First-principles data

According to DFT (r2SCAN), monoclinic Mn<sub>2</sub>Ba<sub>2</sub>As<sub>2</sub>O (C2/m) (300 K) has a lattice thermal conductivity κ<sub>L</sub> in the a direction of 4.2 W/m-K, a lattice contribution to the b-axis thermal conductivity of 3.7 W/m-K and a lattice thermal conductivity along the c axis of 3.0 W/m-K.
At the r2SCAN+U level, orthorhombic VB<sub>4</sub>O<sub>7</sub> (Cmcm) (600 K) shows a lattice thermal conductivity κ<sub>L</sub> in the a direction of 12 W/m-K, a lattice contribution to the b-axis thermal conductivity of 12 W/m-K and a lattice thermal conductivity along the c axis of 14 W/m-K.
According to DFT (r2SCAN), trigonal Sr<sub>2</sub>CN<sub>2</sub>F<sub>2</sub> (P-3m1) (600 K) has a lattice thermal conductivity κ<sub>L</sub> in the a direction of 2.3 W/m-K, a lattice contribution to the b-axis thermal conductivity of 2.3 W/m-K and a lattice thermal conductivity along the c axis of 1.6 W/m-K.
According to r2SCAN+rVV10, defect chalcopyrite Al<sub>2</sub>HgTe<sub>4</sub> (600 K) has a lattice thermal conductivity κ<sub>L</sub> in the a direction of 0.89 W/m-K, a lattice contribution to the b-axis thermal conductivity of 0.89 W/m-K and a lattice thermal conductivity along the c axis of 0.87 W/m-K.
According to DFT (r2SCAN), monoclinic Ca<sub>2</sub>N<sub>2</sub>F (C2/c) (600 K) (remark: metallic, and in good metals electrons carry most of the heat; the lattice part leaves out scattering by electrons, so may be too high) has a phonon thermal conductivity (κ<sub>ph</sub>) of 3.7 W/m-K, a lattice thermal conductivity κ<sub>l</sub> in the absence of isotopic disorder of 3.7 W/m-K, a lattice thermal conductivity at a crystallite size of 100 nm of 3.1 W/m-K, a lattice thermal diffusivity (D<sub>lat</sub>) of 1.4 mm²/s, a volumetric heat capacity at constant volume of 2.62 MJ/(m³ K) and an anharmonic phonon line width in % of frequency (heat-capacity-weighted average) of 3.8.
At the r2SCAN+rVV10 level, monoclinic TcK<sub>2</sub>I<sub>6</sub> (P2<sub>1</sub>/c) (300 K) shows a phonon thermal conductivity (κ<sub>ph</sub>) of 0.33 W/m-K, a lattice thermal conductivity κ<sub>l</sub> in the absence of isotopic disorder of 0.33 W/m-K, a lattice thermal conductivity at a crystallite size of 100 nm of 0.29 W/m-K, a lattice thermal diffusivity (D<sub>lat</sub>) of 0.31 mm²/s, a volumetric heat capacity at constant volume of 1.06 MJ/(m³ K) and an anharmonic phonon line width in % of frequency (heat-capacity-weighted average) of 7.5.
At the DFT (r2SCAN) level, hexagonal ZrPt<sub>2</sub>Ba<sub>3</sub>O<sub>9</sub> (P6<sub>3</sub>/mmc) (300 K) shows a lattice thermal conductivity κ<sub>L</sub> in the a direction of 3.4 W/m-K, a lattice contribution to the b-axis thermal conductivity of 3.4 W/m-K and a lattice thermal conductivity along the c axis of 3.5 W/m-K.
At the DFT (r2SCAN) level, trigonal CdAs<sub>2</sub>O<sub>6</sub> (P-31m) (600 K) shows a lattice thermal conductivity κ<sub>L</sub> in the a direction of 7.2 W/m-K, a lattice contribution to the b-axis thermal conductivity of 7.2 W/m-K and a lattice thermal conductivity along the c axis of 3.1 W/m-K.
At the DFT (r2SCAN) level, tetragonal Bi<sub>2</sub>EuO<sub>4</sub>Cl (P4/mmm) (600 K) shows a phonon thermal conductivity (κ<sub>ph</sub>) of 3.4 W/m-K, a lattice thermal conductivity κ<sub>l</sub> in the absence of isotopic disorder of 3.4 W/m-K, a lattice thermal conductivity at a crystallite size of 100 nm of 3.0 W/m-K, a lattice thermal diffusivity (D<sub>lat</sub>) of 1.5 mm²/s, a volumetric heat capacity at constant volume of 2.33 MJ/(m³ K) and an anharmonic phonon line width in % of frequency (heat-capacity-weighted average) of 6.1.
At the DFT (r2SCAN) level, Ga-1212 GaCu<sub>2</sub>EuSr<sub>2</sub>O<sub>7</sub> (300 K) shows a phonon thermal conductivity (κ<sub>ph</sub>) of 3.4 W/m-K, a lattice thermal conductivity κ<sub>l</sub> in the absence of isotopic disorder of 3.4 W/m-K, a lattice thermal conductivity at a crystallite size of 100 nm of 2.7 W/m-K, a lattice thermal diffusivity (D<sub>lat</sub>) of 1.3 mm²/s, a volumetric heat capacity at constant volume of 2.63 MJ/(m³ K) and an anharmonic phonon line width in % of frequency (heat-capacity-weighted average) of 2.6.
According to DFT (r2SCAN), alpha-AlBaF<sub>5</sub> (600 K) has a phonon thermal conductivity (κ<sub>ph</sub>) of 1.1 W/m-K, a lattice thermal conductivity κ<sub>l</sub> in the absence of isotopic disorder of 1.1 W/m-K, a lattice thermal conductivity at a crystallite size of 100 nm of 1.0 W/m-K, a lattice thermal diffusivity (D<sub>lat</sub>) of 0.37 mm²/s, a volumetric heat capacity at constant volume of 2.92 MJ/(m³ K) and an anharmonic phonon line width in % of frequency (heat-capacity-weighted average) of 6.6.
According to DFT (r2SCAN), monoclinic W<sub>2</sub>InAgO<sub>8</sub> (P2/c) (300 K) has a phonon thermal conductivity (κ<sub>ph</sub>) of 2.2 W/m-K, a lattice thermal conductivity κ<sub>l</sub> in the absence of isotopic disorder of 2.2 W/m-K, a lattice thermal conductivity at a crystallite size of 100 nm of 1.9 W/m-K, a lattice thermal diffusivity (D<sub>lat</sub>) of 0.90 mm²/s, a volumetric heat capacity at constant volume of 2.49 MJ/(m³ K) and an anharmonic phonon line width in % of frequency (heat-capacity-weighted average) of 2.2.
According to r2SCAN+rVV10, CaGaAlSe4 (P4/nbm) (at 300 K) has a lattice thermal conductivity κ<sub>L</sub> in the a direction of 1.8 W/m-K, a lattice contribution to the b-axis thermal conductivity of 1.8 W/m-K and a lattice thermal conductivity along the c axis of 3.9 W/m-K.
At the r2SCAN+U level, trigonal NiZnMgF<sub>6</sub> (P-31c) (300 K) shows a phonon thermal conductivity (κ<sub>ph</sub>) of 6.6 W/m-K, a lattice thermal conductivity κ<sub>l</sub> in the absence of isotopic disorder of 6.7 W/m-K, a lattice thermal conductivity at a crystallite size of 100 nm of 4.7 W/m-K, a lattice thermal diffusivity (D<sub>lat</sub>) of 2.1 mm²/s, a volumetric heat capacity at constant volume of 3.17 MJ/(m³ K) and an anharmonic phonon line width in % of frequency (heat-capacity-weighted average) of 2.0.
According to DFT (r2SCAN), orthorhombic ZnCaSrP<sub>2</sub> (Cmc2<sub>1</sub>) (300 K) has a lattice thermal conductivity κ<sub>L</sub> in the a direction of 4.1 W/m-K, a lattice contribution to the b-axis thermal conductivity of 1.1 W/m-K and a lattice thermal conductivity along the c axis of 2.0 W/m-K.
At the r2SCAN+U level, tetragonal CoZnGeO<sub>4</sub> (P4<sub>1</sub>22) (300 K) shows a lattice thermal conductivity κ<sub>L</sub> in the a direction of 17 W/m-K, a lattice contribution to the b-axis thermal conductivity of 17 W/m-K and a lattice thermal conductivity along the c axis of 17 W/m-K.